Simulation summary

* LaCuHf2N4 (Cmcm): PET-OMAD-S (machine-learned potential) bulk modulus K 185 GPa